Compound  Space group  Functional  Average volume per atom [Å^3/atom]
MoWNb2Ba4O12  I41/amd, No. 141  DFT-r2SCAN  14